Computed values

Rb₄HgF₇ [C2/m] was studied in r2SCAN, where its unit cell volume equals 494.4 Å³ and its number of atoms in the cell equals 24.
EuGa₂Al₂ [I4/mmm] was studied in r2SCAN, where its unit cell volume equals 199.6 Å³ and its number of formula units Z equals 2.
Within r2SCAN, Na₇Ga₂P₅ [P2₁/m] is found to have a unit cell volume of 566.2 Å³, a number of atoms in the cell of 28 and a volume per atom of 20.22 Å³.
Within MACE-MPA-0+D3(BJ) (machine-learned potential), ZrRhBi [F-43m] is found to have a unit cell volume of 259.6 Å³, a number of formula units Z of 4 and a volume per atom of 21.63 Å³.
Within PBEsol, Hf4PdIn [P2/m] is found to have a unit cell volume (6 atoms) of 121.0 Å³.
Zn₅Se₄Te [I-4m2] was studied in BLYP+D3(BJ), where its unit cell volume equals 483.7 Å³, its number of formula units Z equals 2 and its volume per atom equals 24.19 Å³.
Within r²SCAN+rVV10, Sn₂Nb₂O₇ [C2/c] is found to have a unit cell volume (Z = 4) of 603.2 Å³.
SrMg₄Ge₂ [P4₂/mnm] was studied in r2SCAN, where its unit cell volume equals 321.6 Å³, its number of formula units Z equals 2 and its volume per atom equals 22.97 Å³.